crystal  symmetry  functional  ε″ (interband, 3 eV)  ε″ (interband, 5 eV)
Ba2Pd6AgB  R-3m  DFT (r2SCAN)  9.3  5.3